DFT results

YSi₃N₅ in P2₁2₁2₁, carbon substitutional on nitrogen, 4a (0.23, 0.15, 0.98), allowed μi giving the lowest defect ΔHf by r2SCAN with HSE06 band edges => defect formation energy ΔHD,q (q = +1, EF = EV) 1.69 eV, defect formation energy ΔHD,q (q = 0, EF = EV) 2.41 eV, defect formation energy ΔHD,q (q = -1, EF = EV) 4.16 eV
ScGeSbO6 in P42nm, Mg on Sc's site, in the growth that favours it most by r2SCAN with HSE06 band edges (remark: further charges may be stable) => defect formation energy ΔHD,q (q = 0, EF = EV) 1.56 eV, defect formation energy ΔHD,q (q = -1, EF = EV) 2.38 eV
silver indium disulfide (AgInS₂) in Pna2₁, tin substitutional on indium, optimal growth conditions for forming the defect by r2SCAN with HSE06 band edges => defect formation energy ΔHD,q (q = +1, EF = EV) -0.69 eV, defect formation energy ΔHD,q (q = -1, EF = EV) 2.28 eV
Zn2Si2SbAs3 in C2, Si on Zn's site, in the growth that favours it most by r2SCAN with HSE06 band edges (remark: further charges may be stable) => defect formation energy ΔHD,q (q = +2, EF = EV) 0.43 eV, defect formation energy ΔHD,q (q = +1, EF = EV) 1.20 eV, defect formation energy ΔHD,q (q = 0, EF = EV) 2.18 eV
arsenic anhydride (As₂O₅) in P4₁2₁2, fluorine substitutional on oxygen, lattice site 4a (0.44 0.44 0), host decomposition products as atomic reservoirs by r2SCAN with HSE06 band edges (remark: further charges may be stable) => defect formation energy ΔHD,q (q = +1, EF = EV) -2.01 eV, defect formation energy ΔHD,q (q = -1, EF = EV) 4.86 eV
Sr₃Si₂As₄ in C2/c, phosphorus substitutional on arsenic, at (0.25, 0.2, 0.28), Wyckoff 8f, defect E_form minimized over allowed chemical potentials by r2SCAN+rVV10 with HSE06 band edges => defect formation energy ΔHD,q (q = 0, EF = EV) 0.01 eV
Zr(PO4)F in C2/c, S on F's site, in the growth that favours it most by r2SCAN with HSE06 band edges (remark: further charges may be stable) => defect formation energy ΔHD,q (q = +3, EF = EV) -2.67 eV, defect formation energy ΔHD,q (q = +2, EF = EV) -1.24 eV, defect formation energy ΔHD,q (q = 0, EF = EV) 2.21 eV, defect formation energy ΔHD,q (q = -1, EF = EV) 5.00 eV
CuAlGeS₄ in I-4, hydrogen in an interstitial position, optimal growth conditions for forming the defect by r2SCAN with HSE06 band edges => defect formation energy ΔHD,q (q = +1, EF = EV) 0.10 eV, defect formation energy ΔHD,q (q = 0, EF = EV) 2.20 eV, defect formation energy ΔHD,q (q = -1, EF = EV) 3.93 eV